Simulation summary

Within r2SCAN meta-GGA, orthorhombic Sc2ZrRh3Si3 (space group Amm2) is found to have a mean imaginary dielectric constant ε₂ due to interband transitions at wavelengths of 800 to 2500 nm of 24.
monoclinic La7Ir5 (space group C2/m) was studied in r2SCAN meta-GGA, where its mean imaginary dielectric constant ε₂ due to interband transitions at wavelengths of 800 to 2500 nm equals 28.
Within r2SCAN meta-GGA, TlCu2MnS4 (space group I-42m) is found to have a mean imaginary dielectric constant ε₂ due to interband transitions at wavelengths of 800 to 2500 nm of 6.8.
orthorhombic ScZr2TiCo2 (space group Ibam) was studied in r2SCAN meta-GGA, where its mean imaginary dielectric constant ε₂ due to interband transitions at wavelengths of 800 to 2500 nm equals 23.
tetragonal Ag2CuTeS4 (space group I-4) was studied in r2SCAN meta-GGA, where its mean imaginary dielectric constant ε₂ due to interband transitions at wavelengths of 800 to 2500 nm equals 5.3.
Within r2SCAN meta-GGA, Fe2Co2NiIrAl2 (space group P-4m2) is found to have a mean imaginary dielectric constant ε₂ due to interband transitions at wavelengths of 800 to 2500 nm of 20.
Within r2SCAN+rVV10, monoclinic Ba2Pd2Sb (space group C2/c) is found to have a mean imaginary dielectric constant ε₂ due to interband transitions at wavelengths of 800 to 2500 nm of 17.
Pd8PtGe2 (space group C2/m) was studied in r2SCAN meta-GGA, where its mean imaginary dielectric constant ε₂ due to interband transitions at wavelengths of 800 to 2500 nm equals 52.